Simulation summary

1. Pd8Si2S (C2/m): DFT-r2SCAN average Bader volume of Pd 15.8 Å³, average Bader volume of Si 9.7 Å³, average Bader volume of S 15.2 Å³
2. Ca4GeAs (P4/mmm): DFT-r2SCAN average Bader volume of Ca 16.9 Å³, average Bader volume of Ge 57.8 Å³, average Bader volume of As 51.2 Å³
3. C10H11Br2CuNO5S (P-1): r²SCAN+rVV10 average Bader volume of N 12.9 Å³, average Bader volume of H 5.7 Å³, average Bader volume of Cu 10.9 Å³, average Bader volume of C 9.1 Å³, average Bader volume of O 15.2 Å³, average Bader volume of S 5.1 Å³
4. LaYPtGa (Amm2): DFT-r2SCAN average Bader volume of La 23.9 Å³, average Bader volume of Y 17.7 Å³, average Bader volume of Pt 32.2 Å³, average Bader volume of Ga 25.8 Å³
5. KTi2Br6 (C2/m): r²SCAN+U+rVV10 average Bader volume of K 22.1 Å³, average Bader volume of Ti 11.3 Å³, average Bader volume of Br 38.2 Å³
6. Mg5PdIn6 (Immm): DFT-r2SCAN average Bader volume of Mg 7.6 Å³, average Bader volume of Pd 24.9 Å³, average Bader volume of In 32.6 Å³
7. V6W5Al (Cmmm): DFT-r2SCAN average Bader volume of V 10.5 Å³, average Bader volume of W 19.5 Å³, average Bader volume of Al 12.1 Å³
8. Ti4Mo2C3As3 (C2/c): DFT-r2SCAN average Bader volume of Ti 8.8 Å³, average Bader volume of Mo 13.0 Å³, average Bader volume of C 12.2 Å³, average Bader volume of As 20.1 Å³